Computed values

Compound; Space group; Case; Functional; Remark; Result
Ga2TiO5; P21, No. 4; CB electrons; HSE06+SOC; -; "highest power factor over relaxation time (300 K) 5.5 ×10¹⁰ W/(m K² s); highest power factor over relaxation time (600 K) 9.5 ×10¹⁰ W/(m K² s); highest power factor over relaxation time (900 K) 11 ×10¹⁰ W/(m K² s)"
SrSi2O5; Cmce; holes; HSE06+SOC; -; "highest power factor over relaxation time (300 K) 11 ×10¹⁰ W/(m K² s); highest power factor over relaxation time (600 K) 19 ×10¹⁰ W/(m K² s); highest power factor over relaxation time (900 K) 28 ×10¹⁰ W/(m K² s)"
spinel ZnIn2O4; Fd-3m; holes; HSE06+SOC; -; "highest power factor over relaxation time (300 K) 39 ×10¹⁰ W/(m K² s); highest power factor over relaxation time (600 K) 46 ×10¹⁰ W/(m K² s); highest power factor over relaxation time (900 K) 50 ×10¹⁰ W/(m K² s)"
KAs4O6I; P6/mmm, No. 191; CB electrons; HSE06+SOC; -; highest power factor over relaxation time (with a coefficient of at least 100 microvolt per K, 300 K) 9.6 ×10¹⁰ W/(m K² s)
PdGeSeS2; C2/m, No. 12; hole carriers; HSE06+SOC; -; "highest power factor over relaxation time (300 K) 5.4 ×10¹⁰ W/(m K² s); highest power factor over relaxation time (600 K) 13 ×10¹⁰ W/(m K² s); highest power factor over relaxation time (900 K) 24 ×10¹⁰ W/(m K² s)"
Mg3ZnO4; R-3m; electrons; HSE06+SOC; -; "highest power factor over relaxation time (300 K) 2.5 ×10¹⁰ W/(m K² s); highest power factor over relaxation time (600 K) 6.8 ×10¹⁰ W/(m K² s); highest power factor over relaxation time (900 K) 12 ×10¹⁰ W/(m K² s)"
ZnBeSe2; Pna21, No. 33; hole carriers; HSE06+SOC; -; highest power factor over relaxation time (with a coefficient of at least 100 microvolt per K, 300 K) 5.3 ×10¹⁰ W/(m K² s)
ordered SrSe0.8S0.2; I4/mmm, No. 139; CB electrons; r2SCAN+SOC; -; "highest power factor over relaxation time (300 K) 10 ×10¹⁰ W/(m K² s); highest power factor over relaxation time (600 K) 27 ×10¹⁰ W/(m K² s); highest power factor over relaxation time (900 K) 50 ×10¹⁰ W/(m K² s)"
Sr(OH)2·H2O; Pmc21; electrons; HSE06+SOC; -; "highest power factor over relaxation time (300 K) 2.9 ×10¹⁰ W/(m K² s); highest power factor over relaxation time (600 K) 8.1 ×10¹⁰ W/(m K² s); highest power factor over relaxation time (900 K) 15 ×10¹⁰ W/(m K² s)"
Ba2AgBi; Fm-3m, No. 225; hole carriers; r2SCAN+SOC; The undoped crystal's own electrons and holes change the coefficient by 10 μV/K or more up to 10¹⁸ per cm³ at 300 K, up to 10¹⁹ at 600 K and up to 10²⁰ at 900 K, and the second set's often at heavier doping and lower temperature too. Those values, of which some even have their sign reversed, hang on the gap, and on giving electrons and holes the same relaxation time. r2SCAN usually makes a gap too narrow. HSE06 gives these bands a gap of 0.23 eV; "highest power factor over relaxation time (300 K) 22 ×10¹⁰ W/(m K² s); highest power factor over relaxation time (600 K) 63 ×10¹⁰ W/(m K² s); highest power factor over relaxation time (900 K) 100 ×10¹⁰ W/(m K² s)"
wurtzite InAs; -; CB electrons; r2SCAN+SOC; The undoped crystal's own electrons and holes change the coefficient by 10 μV/K or more up to 10¹⁸ per cm³ at 600 K and up to 10¹⁸ at 900 K, and the second set's often at heavier doping and lower temperature too. Those values hang on the gap, and on giving electrons and holes the same relaxation time. r2SCAN usually makes a gap too narrow. HSE06 gives these bands a gap of 0.36 eV; "highest power factor over relaxation time (with a coefficient of at least 100 microvolt per K, 600 K) 1.4 ×10¹⁰ W/(m K² s); highest power factor over relaxation time (with a coefficient of at least 100 microvolt per K, 900 K) 3.0 ×10¹⁰ W/(m K² s)"
catangasite (Ca3Ga3TaSi2O14); -; CB electrons; HSE06+SOC; -; highest power factor over relaxation time (with a coefficient of at least 100 microvolt per K, 300 K) 4.3 ×10¹⁰ W/(m K² s)